Computed values

CsAcMo2O8 [I4/m] was studied in r2SCAN, where its total magnetic moment per formula unit equals 0.00 μB.
Within rev-vdW-DF2, V₂W₂STe₇ [No. 156] (remark: another spin order may be lower) is found to have a total magnetic moment per formula unit of 1.71 μB.
Within PBE, RuTa₄B₄ [No. 71] is found to have a total magnetic moment per formula unit of 0.00 μB.
Within OFR2, MnCsC₃N₃ [No. 225] is found to have a total magnetic moment per formula unit of 1.00 μB.
P₂OSF₄ [No. 36] was studied in r2SCAN+D4, where its total magnetic moment per formula unit equals 0.00 μB.
Within optB88-vdW+U, ZnCoSr₂O₂Se₂ [No. 156] (remark: not the ground state) is found to have a total magnetic moment per formula unit of 3.00 μB.
Within r2SCAN, CaCuAl2 [Cmcm] is found to have a total magnetic moment per formula unit of 0.00 μB.
Ba₂PoO₄ [No. 139] was studied in HSE06, where its total magnetic moment per formula unit equals 0.00 μB.
cubic rubidium hexafluorogermanate was studied in HSE06, where its total magnetic moment per formula unit equals 0.00 μB.
CsCl-type plutonium monosulfide was studied in LDA (remark: another spin order may be lower), where its total magnetic moment per formula unit equals 5.60 μB.
Within r2SCAN, La3AlCO4 [P4/nmm] is found to have a total magnetic moment per formula unit of 0.00 μB.
Within r2SCAN, YBi(BO3)2 [R32] is found to have a total magnetic moment per formula unit of 0.00 μB.
HfBeSi [P63/mmc] was studied in r2SCAN+rVV10, where its total magnetic moment per formula unit equals 0.00 μB.
Within rev-vdW-DF2, Hf₂BN [No. 63] is found to have a total magnetic moment per formula unit of 0.00 μB.
MnTlLi₂Cl₆ [No. 2] was studied in r2SCAN+U+rVV10, where its total magnetic moment per formula unit equals 4.0 μB.
L12 PtNi₃ was studied in LDA, where its total magnetic moment per formula unit equals 1.84 μB.